Computed values

[r²SCAN] Tl2DyCuSe3 (R3m): volume of the conventional unit cell (hexagonal axes, Z = 3) = 562.2 Å³